Calculated properties

| compound | space group | method | remark | theoretical absorption onset relative to the band gap [eV] | energy at which direct absorption first reaches 10 per micrometre [eV] | α_dir(589 nm) [per μm] | ideal solar conversion efficiency of a 0.5 micron thick PV cell without phonon-assisted absorption [%] |
|---|---|---|---|---|---|---|---|
| Sn2PoSe6 | C2/m, no. 12 | r2SCAN+rVV10 shifted to the HSE06 gap | - | 0.70 | 2.10 | 10 | 14.9 |
| potassium vanadium sulfide (K2VS3) | P-1, no. 2 | r2SCAN+rVV10 shifted to the HSE06 gap | - | 0.12 | 2.77 | 0.00 | 15.0 |
| LiLaBiH | P4/nmm | r2SCAN shifted to the HSE06 gap + SOC | - | 0.48 | 1.08 | 41 | 0.8 |
| CuInZrS3 | P21/m | r2SCAN shifted to the HSE06 gap | - | 0.46 | 2.60 | 4.6 | 19.7 |
| barium holmium silver selenide (BaHoAgSe3) | Cmcm, no. 63 | r2SCAN+rVV10 shifted to the HSE06 gap | 4f levels left out | 0.43 | 3.60 | 0.00 | 9.6 |
| Sr3Pm2UP6 | C2/m | r2SCAN+rVV10 shifted to the HSE06 gap | 4f levels left out | 0.06 | 1.64 | 29 | 30.7 |
| LiGe3P3 | Pmc21 | r2SCAN shifted to the HSE06 gap | - | 0.49 | 2.63 | 2.2 | 16.4 |
| silver gold bromide (Ag4AuBr5) | R3m, no. 160 | r2SCAN+rVV10 shifted to the HSE06 gap | - | 0.00 | 3.41 | 5.2 | 33.2 |
| As2S5 | C2/c | r2SCAN+rVV10 shifted to the HSE06 gap | - | 0.11 | 2.42 | 0.00 | 15.6 |
| Na2HgSe2 | I4/mmm | r2SCAN+rVV10 shifted to the HSE06 gap | - | 0.56 | 3.90 | 0.00 | 9.5 |
| strontium lanthanum titanium nitride (SrLa2TiN4) | Cmcm, no. 63 | r2SCAN shifted to the HSE06 gap | - | 0.28 | 3.07 | 0.00 | 14.6 |
| strontium cadmium oxide (SrCd3O4) | Cmmm, no. 65 | r2SCAN shifted to the HSE06 gap | - | 0.78 | 3.28 | 0.48 | 11.4 |